Simulation summary

Formula; Space group; Functional; Remark; Result
YAl; Cmcm, #63; r2SCAN meta-GGA; -; "maximum phonon wavenumber 340 cm-1; ⟨ω_ph⟩ 176 cm-1; T_D derived from the average phonon frequency 338 K; largest frequency gap in the phonon band structure 57 cm-1; ZPE 32.8 meV per atom; c_V(298 K) 0.401 J/(g K)"
UPtGa; P-62m; r2SCAN meta-GGA; -; "maximum phonon wavenumber 193 cm-1; ⟨ω_ph⟩ 112 cm-1; T_D derived from the average phonon frequency 214 K; largest frequency gap in the phonon band structure 11 cm-1; ZPE 20.8 meV per atom; c_V(298 K) 0.145 J/(g K)"
Mg3BiN; Pm-3m; r2SCAN meta-GGA; -; "maximum phonon wavenumber 515 cm-1; highest zone-centre LO frequency 495 cm-1; ⟨ω_ph⟩ 240 cm-1; T_D derived from the average phonon frequency 461 K; largest frequency gap in the phonon band structure 27 cm-1; ZPE 44.7 meV per atom"
RhPS4; P-1, #2; r2SCAN+rVV10; -; "maximum phonon wavenumber 655 cm-1; highest zone-centre LO frequency 655 cm-1; ⟨ω_ph⟩ 275 cm-1; T_D derived from the average phonon frequency 527 K; largest frequency gap in the phonon band structure 80 cm-1; ZPE 51.1 meV per atom"
YFe2Ge2; I4/mmm, #139; r2SCAN meta-GGA; -; "maximum phonon wavenumber 292 cm-1; ⟨ω_ph⟩ 178 cm-1; T_D derived from the average phonon frequency 342 K; largest frequency gap in the phonon band structure 0 cm-1; ZPE 33.2 meV per atom; c_V(298 K) 0.337 J/(g K)"
BiAlSeCl4; I-4, #82; r2SCAN+rVV10; -; "maximum phonon wavenumber 531 cm-1; highest zone-centre LO frequency 531 cm-1"
Mg2TaN3; Cmc2_1, #36; r2SCAN meta-GGA; -; "maximum phonon wavenumber 886 cm-1; highest zone-centre LO frequency 873 cm-1; ⟨ω_ph⟩ 411 cm-1; T_D derived from the average phonon frequency 788 K; largest frequency gap in the phonon band structure 27 cm-1; ZPE 76.4 meV per atom"
BiSb2Te3; P-3m1, #164; r2SCAN+rVV10; may be too low, without LO-TO splitting; maximum phonon wavenumber 176 cm-1